Formula; Space group; Case; Method; Remark; Result
SrNiCuSi; R3m; -; rVV10; -; "DOS within ~0.2 eV of EF 0.487 states/eV per atom; mean Fermi velocity ⟨vF⟩ 5.418 10⁵ m/s"
InBF4; Pmn2_1; electron carriers; r²SCAN+SOC; -; "thermopower at 900 K for a doping level of 1e+18 cm⁻³ -734 μV K⁻¹; thermopower at 900 K for a doping level of 1e+19 cm⁻³ -536 μV K⁻¹; thermopower at 900 K for a doping level of 1e+20 cm⁻³ -340 μV K⁻¹; thermopower at 900 K for a doping level of 1e+21 cm⁻³ -157 μV K⁻¹"
LaNi2Cu3; P6/mmm; -; DFT (r2SCAN); -; "imaginary part of the interband dielectric function at 3 eV 9.8; imaginary part of the interband dielectric function at 5 eV 6.0"
YScO2Se; P2_1/m; nitrogen incorporated on the selenium sublattice (NSe), in the growth that favours it most; r²SCAN with HSE06 band edges; further charges may be stable; E_form (EF at midgap) 3.46 eV
P-6m2 NbN(10-11) on I41/amd TaBO4(100); -; -; r²SCAN+rVV10; this method failed a lab check: work of separation; work per unit area to separate the interface into two free surfaces 2.52 J/m^2
tetragonal CaMoO4 (101) covered by hexagonal GaN (10-10); -; -; r²SCAN+rVV10; -; "work per unit area to separate the interface into two free surfaces 1.00 J/m^2; minimum atom–atom distance between film and substrate 1.94 angstrom; interfacial dipole shift 1.62 eV"
ZrPt6Cd; P4/mmm; -; DFT (r2SCAN); -; "imaginary part of the interband dielectric function at 0.5 eV 25; imaginary part of the interband dielectric function at 0.75 eV 34; imaginary part of the interband dielectric function at 1 eV 35; imaginary part of the interband dielectric function at 1.25 eV 34; imaginary part of the interband dielectric function at 1.5 eV 28; imaginary part of the interband dielectric function at 2 eV 36"
Y2MnS4; Cmc2_1; no spin; hybrid DFT (HSE06); -; computed energy band gap 0.00 eV
LiCr2(PO4)3; Cc; -; r²SCAN+U; -; E_form -2.33 eV per atom
Ga2Ge2O7; P2_1/c; -; DFT (r2SCAN); -; "theoretical density 5.02 g/cm³; decomposition energy (negative if stable) 56 meV atom⁻¹; cohesive energy 4.91 eV per atom"
Fe(SO4)2; C2/m; -; r²SCAN+U+rVV10; -; "average Bader charge of Fe 2.02 e; average Bader charge of S 4.00 e; average Bader charge of O -1.25 e"
Ta3Zn2N; P4132; -; DFT (r2SCAN); -; "volume-normalised absorption cross-section of a small spherical particle in water over 400–700 nm 13 μm²/μm³; volume-normalised absorption cross-section of a small spherical particle in water over 700–1350 nm 3.9 μm²/μm³"
tetragonal TaO2 (100) covered by hexagonal Ru (0001); -; -; r²SCAN+rVV10; -; "work per unit area to separate the interface into two free surfaces 2.21 J/m^2; minimum atom–atom distance between film and substrate 2.07 angstrom; V_CPD 0.752 eV"
Nb2CoIrNi8; P-4m2; -0.8% uniaxial strain along [100]; optPBE-vdW; -; magnetic moment 0.23 Bohr magnetons per atom
SrAsH; P2_1/m; -; rSCAN; -; conduction-band effective mass 0.41 m0
CaMg3In9; C2/m; -; DFT (r2SCAN); -; "CIELAB lightness 92; CIELAB a* -1; CIELAB b* -1; CIELAB chroma 1"